When GeBi2S2Te2 (Imm2) is calculated with PET-OMAD-S (machine-learned potential), the cell volume (14 atoms) is 404.4 Å³.
When SrCdAsI (R-3m) is calculated with rVV10, the unit cell volume (hexagonal axes, Z = 6) is 794.2 Å³.